Simulation summary

r²SCAN+rVV10 gives SiF (#164) a conventional cell volume of 72.32 Å³ and a number of atoms in the cell of 4.

r2SCAN predicts that BaPdSn3 (#107) has a conventional cell volume of 273.1 Å³ and a number of formula units Z of 2.

r²SCAN+rVV10 predicts that LaAcO2S (#156) has a cell volume V (Z = 1) of 103.8 Å³.

PBEsol gives RhZn2Al6 (P-62m) a unit cell volume of 138.2 Å³ and a number of formula units Z of 1.

r²SCAN+rVV10 predicts that CuC8H16S4Br (#79) has a volume of the unit cell of 607.2 Å³ and a number of atoms in the cell of 60.

PBE predicts that antifluorite Mg2Sn (Fm-3m) has a volume of the unit cell (12 atoms) of 319.4 Å³.

r²SCAN+D3(BJ) predicts that ordered Hf0.25Zr0.75O2 (#10) has a conventional cell volume (12 atoms) of 152.5 Å³.

MACE-MPA-0+D3(BJ) (machine-learned potential) predicts that LaLuSi2O7 (#5) has a unit cell volume of 294.5 Å³, a number of atoms in the cell of 22 and a volume per atom of 13.39 Å³.

r2SCAN predicts that Li2SrNi2Si2 (R-3m) has a unit cell volume (hexagonal axes, 21 atoms) of 357.2 Å³.

PBE+U predicts that Sr3V2O6 (C2/m) has a cell volume (Z = 2) of 320.3 Å³.

r²SCAN+rVV10 gives NbSeF2 (R32) a unit-cell volume (hexagonal axes) of 1436 Å³ and a number of atoms in the cell of 72.

PBEsol predicts that MgCoSn (#129) has a unit cell volume of 106.6 Å³, a number of formula units Z of 2 and a volume per atom of 17.76 Å³.

RPBE gives MnP-type PdGe a cell volume V (Z = 4) of 136.1 Å³.

LDA gives SnSSe (#12) a unit cell volume (12 atoms) of 280.1 Å³ and a volume per atom of 23.34 Å³.

optB88-vdW gives TaAs (P-6m2) a unit cell volume (Z = 1) of 35.59 Å³.

r2SCAN predicts that ZnGa6SnN8 (#111) has a conventional cell volume (Z = 1) of 190.5 Å³ and a volume per atom of 11.91 Å³.

HSE06 gives Sr5NbN5 (#57) a cell volume (Z = 4) of 857.6 Å³.

r2SCAN predicts that Cu2Ru2O5 (#5) has a cell volume V (36 atoms) of 381.2 Å³ and a volume per atom of 10.59 Å³.

r2SCAN gives CaP3O9 (#20) a unit-cell volume of 696.3 Å³, a number of atoms in the cell of 52 and a volume per atom of 13.39 Å³.

r2SCAN gives Sn3SbO4F3 (#146) a unit cell volume (hexagonal axes) of 591.1 Å³ and a number of formula units Z of 3.

vdW-DF-C09 gives Pt2Se3Te (#156) a conventional cell volume of 130.8 Å³, a number of formula units Z of 1 and a volume per atom of 21.81 Å³.

r²SCAN+U gives Zn4FeGaO7 (#156) a cell volume of 146.8 Å³ and a number of formula units Z of 1.

MACE-MPA-0 (machine-learned potential) gives Li6MgO4 (#186) a unit cell volume of 206.6 Å³ and a number of atoms in the cell of 22.

r²SCAN+rVV10 predicts that ThCI (#12) has a unit cell volume of 320.5 Å³ and a number of formula units Z of 4.